Calculated properties

compound & space group & case & theory & average strain perpendicular to the loading direction [%] \\
\hline
tetragonal Mg₂ZnO₃ & No. 139 & -0.8% axial strain in the [001] direction & DFT-r2SCAN & 0.235 \\
tetragonal ordered BaAg₂In₁.₅Ga₀.₅ & No. 115 & +1% axial strain in the [110] direction & DFT-r2SCAN & -0.411 \\